tetragonal V2Cr3 intermetallic [I4/mmm] by r²SCAN-L → conventional cell volume (10 atoms) 120.0 Å³
triclinic C16H12Cl3NO4 [P1] by r²SCAN+rVV10 → unit-cell volume (Z = 2) 801.4 Å³
wurtzite InAs [P63mc] by DFT (r2SCAN) → unit-cell volume (Z = 2) 113.9 Å³
cubic PtAlGa intermetallic [F-43m] by DFT-PBE → unit cell volume 213.2 Å³, number of formula units Z 4